[r²SCAN+rVV10 and r²SCAN] BaAu₂SnSeS₃ (P1, No. 1): peak center of the strongest Raman line = 53 cm^-1, area % of the strongest Raman peak = 20, scattering efficiency of the most intense Raman band = 3400 ×10⁻⁹ per cm per sr, differential Raman cross section per unit volume summed over all lines = 17000 ×10⁻⁹ per cm per sr, isotropic average of the electronic dielectric tensor = 6.58
[r2SCAN meta-GGA] CaMg₃S₄ (I-42m, No. 121): D_calc = 2.04 g cm⁻³, cohesive energy per atom = 4.13 eV per atom
[r²SCAN+rVV10] In₃Se (R-3m, No. 166): bulk elastic modulus = 43 GPa
[r2SCAN meta-GGA] ordered Hf₀.₈Zr₀.₂N (I4/m, No. 87), (110) face, top layer half a layer of ZrN, then HfN: work function = 2.74 eV
[r²SCAN+rVV10 shifted to the HSE06 gap] Cs3CeAc2Te6 (C2/m): RI (long-wavelength limit) = 2.17, optical dielectric constant = 4.70, 589 nm refractive index = 2.27, long-wavelength birefringence = 0.074, birefringence at a wavelength of 589 nm = 0.096, optical absorption edge at 1 μm⁻¹ (direct transitions only) = 3.69 eV
[r²SCAN with HSE06 band edges] RhSbP (P2₁/c, No. 14), substitutional O on the P site (O_P): E(0/+1) - E_VBM = 0.43 eV, E_CBM - E(0/+1) = 0.30 eV, E(-1/0) - E_VBM = 0.44 eV, E_CBM - E(-1/0) = 0.29 eV
[r²SCAN+rVV10] Cu₂MnSnTe₄ (I-42m, No. 121), at 300 K: lattice thermal conductivity (kL) = 6.1 W m-1 K-1, isotopically pure lattice thermal conductivity = 6.2 W m-1 K-1, lattice thermal conductivity of a polycrystal with 100 nm grains = 3.0 W m-1 K-1, lattice component of thermal diffusivity = 4.4 mm²/s, volumetric heat capacity at constant volume = 1.39 MJ/(m³ K), anharmonic linewidth/frequency (heat-capacity-weighted, %) = 1.5
[r2SCAN meta-GGA] BaV2O6 (C2/m): convex hull distance ΔE_hull = 72 meV atom⁻¹, cohesive energy per atom = 5.93 eV per atom, D_calc = 3.68 g cm⁻³
[r2SCAN meta-GGA] LaZrAu₂Ga₂ (P-6m2, No. 187): ε″ (interband, 0.5 eV) = 28, ε″ (interband, 0.75 eV) = 13, ε″ (interband, 1 eV) = 26, ε″ (interband, 1.25 eV) = 26, ε″ (interband, 1.5 eV) = 22, ε″ (interband, 2 eV) = 17
[r²SCAN+U] AuCrO₂ (R-3m, No. 166): magnetization M = 0.00 μ_B/atom
[r2SCAN meta-GGA] Ti₆CoGa₂ (P-62m, No. 189): rigidity modulus = 64.9 GPa, E-modulus = 166 GPa, Poisson ratio = 0.28, D_calc = 5.65 g cm⁻³, bulk modulus B = 127 GPa, universal anisotropy index A^U = 0.07
[r²SCAN+rVV10 shifted to the HSE06 gap] CsRb(SH)2 (Pm): optical absorption edge at 1 μm⁻¹ (direct transitions only) = 4.29 eV, calculated absorption onset energy minus bandgap = 0.06 eV, optical absorption edge at 10 μm⁻¹ (direct transitions only) = 5.00 eV, absorption coefficient at 589 nm from direct transitions = 0.00 per μm, limiting efficiency of a 0.5-micrometre-thick solar cell based on the direct absorption spectrum = 0.0 %